A neutral S vacancy in NaLiH2S2 in C2 (24-atom cell, from the pure elements) was studied in r2SCAN+D4 (remark: doubtful: it includes the strain energy of another functional's geometry), where its ΔEf equals 2.63 eV.

Within r2SCAN+SOC, a neutral Mo-on-Sn antisite (3-fold site) in Sn₃MoS₄Te₄ in Cm, no. 8 (24-atom supercell, elemental reference states) (remark: doubtful: it includes the strain energy of another functional's geometry) is found to have a ΔEf of -0.67 eV.